DFT results

MgZn2-type ScRu<sub>2</sub> by PBEsol with the coupling to phonons => electronic heat capacity coefficient γ<sub>el</sub> 13.83 mJ/(mol K²)
ScZrN2 [R-3m] by PBEsol with the coupling to phonons => electronic heat capacity coefficient γ<sub>el</sub> 3.32 mJ/(mol K²)
In<sub>3</sub>Se<sub>2</sub>S<sub>2</sub> [C2/m] by PBEsol with the coupling to phonons => electronic heat capacity coefficient γ<sub>el</sub> 4.28 mJ/(mol K²)